Simulation summary

| formula | space group | method | result |
|---|---|---|---|
| LiORb | F-43m | PBEsol | cell volume V (Z = 4) 221.3 Å³; volume per atom 18.44 Å³ |
| GeO4Si | C2 | PBE | cell volume V 384.1 Å³; number of formula units Z 4 |
| Li5ScO4 | Pbca | r2SCAN | cell volume V 801.6 Å³; number of atoms in the cell 80 |
| Cu2Ni5Ru | P-6m2 | PET-OMat-S (machine-learned potential) | cell volume V 92.58 Å³; number of atoms in the cell 8 |
| Ni2Si2Ta | I4/mmm | BLYP | cell volume V (10 atoms) 135.5 Å³; volume per atom 13.55 Å³ |
| Hf2Te5 | R-3m | r²SCAN+rVV10 | cell volume V (hexagonal axes) 670.1 Å³; number of atoms in the cell 21; volume per atom 31.91 Å³ |
| Rb3ScF6 | Fm-3m | PET-MAD-S 1.6 (machine-learned potential) | cell volume V (40 atoms) 787.9 Å³ |
| ordered Mg0.5Cd0.5Zr3 | Cmmm | OFR2 | cell volume V 348.6 Å³; number of atoms in the cell 16; volume per atom 21.79 Å³ |
| bismuth tetrathiophosphate | Cmcm | LAK | cell volume V (24 atoms) 654.8 Å³ |
| AuBaGeSn2 | I4mm | HSE06 | cell volume V (10 atoms) 263.4 Å³ |
| Pb6Se3SnTe5Zn | Amm2 | SevenNet-0 (machine-learned potential) | cell volume V (32 atoms) 1014 Å³ |
| As2BaFeZn | P4/nmm | revTPSS | cell volume V (Z = 2) 211.9 Å³ |
| HfTa2Ge | I41/amd | PBE | cell volume V (32 atoms) 595.5 Å³ |
| TiCo2Ge | Pm-3m | PBEsol | cell volume V (16 atoms) 194.7 Å³ |
| Ag2BInS4 | I-4 | r2SCAN | cell volume V 323.5 Å³; number of formula units Z 2 |
| S3Se5TiW3 | P3m1 | PBE+D3(BJ) | cell volume V 229.6 Å³; number of formula units Z 1; volume per atom 19.13 Å³ |
| Li3CuS2 | I-42d | HSE06 | cell volume V 355.0 Å³; number of atoms in the cell 24 |
| NbTi5 | Pmm2 | PET-OMAD-S (machine-learned potential) | cell volume V 100.1 Å³; number of atoms in the cell 6 |
| AgF6GaK2 | Fm-3m | PET-OMat-S (machine-learned potential) | cell volume V 653.5 Å³; number of formula units Z 4 |
| ordered Sn0.2Ge0.8 | R3m | HSE06 | cell volume V (hexagonal axes) 759.1 Å³; number of atoms in the cell 30 |
| Si2WZr | Pmmm | PBEsol | cell volume V 63.19 Å³; number of atoms in the cell 4 |
| rock-salt SnSe | Fm-3m | LDA | cell volume V 204.9 Å³; number of atoms in the cell 8 |
| β′-AuZn | - | r2SCAN | cell volume V (Z = 1) 31.50 Å³; volume per atom 15.75 Å³ |
| SnSi13 | R3 | PBEsol | cell volume V (hexagonal axes) 876.3 Å³; number of formula units Z 3; volume per atom 20.86 Å³ |
| BaFeO6Os | P312 | r2SCAN | cell volume V 128.3 Å³; number of atoms in the cell 9 |
| Co3IrRu2Ta2 | C2/m | PET-MAD-S 1.6 (machine-learned potential) | cell volume V (Z = 2) 214.2 Å³ |
| HgMg5O6 | Amm2 | BLYP+D3(BJ) | cell volume V (Z = 2) 294.5 Å³ |
| Ge2Ir3Ni3Si2 | Cm | PET-OMat-S (machine-learned potential) | cell volume V (Z = 2) 286.1 Å³ |
| Sr3Co2Ge7 | Cmmm | r2SCAN | cell volume V (24 atoms) 489.8 Å³ |
| LiCuCl2 | P3m1 | PET-OMAD-S (machine-learned potential) | cell volume V (4 atoms) 76.61 Å³ |
| ZrHfO4 | I-4m2 | PBE | cell volume V 172.9 Å³; number of formula units Z 2; volume per atom 14.41 Å³ |
| LaBi3Te6 | R3m | r²SCAN+rVV10 | cell volume V (hexagonal axes) 1083 Å³; number of formula units Z 3 |